Computed values

Fr2KScCl6 (Fm-3m); hybrid DFT (HSE06); unit cell volume (Z = 4): 1351 Å³
Ta$_2$PtAl$_3$ (P6$_3$/mmc, no. 194); PET-OMat-S (machine-learned potential); unit cell volume: 187.0 Å³; number of formula units Z: 2; volume per atom: 15.59 Å³
gallium monoxide (GaO) (Immm, no. 71); WC; unit cell volume: 109.6 Å³; number of atoms in the cell: 8; volume per atom: 13.70 Å³
LiNi$_2$F$_6$ (Cmmm, no. 65); r2SCAN+U; unit cell volume: 373.0 Å³; number of formula units Z: 4
InAl$_3$P$_3$As (P3m1, no. 156); DFT-PBEsol; unit cell volume (8 atoms): 177.7 Å³
(BF$_3$)(PF$_3$) (P2$_1$2$_1$2$_1$, no. 19); r2SCAN+rVV10; unit cell volume (32 atoms): 452.2 Å³
CuZnO2 (P3m1); DFT (r2SCAN); unit cell volume: 138.2 Å³; number of formula units Z: 3
HfCo$_4$Sn (F$\bar{4}$3m, no. 216); DFT (r2SCAN); unit cell volume (24 atoms): 329.8 Å³
W23Sn3Bi3 (Pma2); r2SCAN+rVV10; unit cell volume (Z = 2): 1086 Å³
Sc$_2$InAlN$_4$ (P4mm, no. 99); DFT-PBEsol; unit cell volume: 87.73 Å³; number of formula units Z: 1
MgCdSe$_2$ (I4$_1$/amd, no. 141); vdW-DF2; unit cell volume: 388.3 Å³; number of formula units Z: 4
Ti$_3$AuO (Pm$\bar{3}$m, no. 221); DFT-PBE; unit cell volume: 70.60 Å³; number of formula units Z: 1; volume per atom: 14.12 Å³
Ag$_2$BiPS$_4$ (C2/m, no. 12); PET-OMAD-S (machine-learned potential); unit cell volume: 303.4 Å³; number of formula units Z: 2; volume per atom: 18.96 Å³
Co2Si (P-62m); BEEF-vdW; unit cell volume (Z = 3): 102.0 Å³
Np$_2$O$_4$F (C2/m, no. 12); r2SCAN+U; unit cell volume (Z = 2): 190.4 Å³; volume per atom: 13.60 Å³
Hf$_3$Ti$_2$In$_3$ (P6$_3$/mcm, no. 193); DFT (r2SCAN); unit cell volume (16 atoms): 330.9 Å³
Na2O (Fm-3m); DFT (r2SCAN); unit cell volume (Z = 4): 166.2 Å³
zinc-blende ZnS (F-43m); hybrid DFT (HSE06); unit cell volume: 159.7 Å³; number of atoms in the cell: 8; volume per atom: 19.96 Å³
SrSn2Se4 (Fdd2); B3LYP (remark: it relaxed far from the starting structure); unit cell volume: 7831 Å³; number of formula units Z: 32; volume per atom: 34.96 Å³
Mg$_2$LaPt (Cmcm, no. 63); DFT-PBEsol; unit cell volume (Z = 4): 365.3 Å³
Ba$_2$Mn$_3$FeAs$_4$ (Pmma, no. 51); DFT (r2SCAN); unit cell volume (20 atoms): 457.4 Å³
ordered Mg$_{0.25}$Zn$_{0.5}$Cd$_{0.25}$S$_{0.25}$Se$_{0.25}$Te$_{0.5}$ (P1); hybrid DFT (HSE06); unit cell volume: 436.4 Å³; number of atoms in the cell: 16
CeNI (P4/nmm, no. 129); rVV10; unit cell volume: 150.7 Å³; number of atoms in the cell: 6
Cs$_2$CaZnAs$_2$ (P$\bar{4}$m2, no. 115); PET-OMat-S (machine-learned potential); unit cell volume: 200.9 Å³; number of atoms in the cell: 6